## amorphous Ge25Se75
HSE06 results
remark: a learned potential made the glass
calculated gap without tail states: 2.252 eV